First-principles data

## Ni4PtO6 [P2/m]
r2SCAN+rVV10 results
calculated density: 7.96 g/cm^3
energy relative to competing phases: 177 meV/atom
cohesive energy: 4.81 eV/atom

## Mg3Ge2H6Cl8 [P-3]
r2SCAN+rVV10 results
mean atomic volume: 21.2 Å³/atom

## HgMn4Te4 [I4/mmm]
r2SCAN+rVV10 results
calculated density: 5.92 g/cm^3
cohesive energy: 3.21 eV/atom

## CsAg3TiS4 [P-43m]
HSE06 results
calculated band gap: 2.41 eV

## ordered Ba0.5Sr0.5CdS2 [Pmc21]
r2SCAN results
calculated density: 4.64 g/cm^3
energy relative to competing phases: 41 meV/atom
cohesive energy: 3.82 eV/atom

## ordered Sc0.5Ga0.5N [P3m1]
PBEsol results
mh* (harmonic average over directions): 2.332 m₀
modulus of rigidity (Hill average): 58.25 GPa
Hill-averaged Young's modulus: 155.5 GPa
elastic stiffness coefficient c11: 259.2 GPa
elastic stiffness coefficient c12: 121.0 GPa

## Hf2N2Se [P-3m1]
PBE results
mean atomic volume: 15.2 Å³/atom

## zinc aluminate spinel
PBE results
ε(0): 9.3
experiment: static permittivity = 8.71 (spinel, microwave frequency, transparent SPS ceramic)